First-principles data

When SrMoF7 [P21] is calculated with r2SCAN+U, the isochoric heat capacity (50 K) is 45.0 J/(mol K), the isochoric heat capacity (100 K) is 93.6 J/(mol K), the isochoric heat capacity (200 K) is 155.7 J/(mol K), the isochoric heat capacity (298 K) is 185.4 J/(mol K), the isochoric heat capacity (600 K) is 213.3 J/(mol K) and the isochoric heat capacity (1000 K) is 220.5 J/(mol K).